{"formula": "S₁₀Sn₄V", "sg": "P3̄m1, no. 164", "case": "in the unit cell of VSn₄Se₁₀", "xc": "PBEsol+DMFT", "Sommerfeld coefficient γ [mJ/(mol K²)]": 77.09}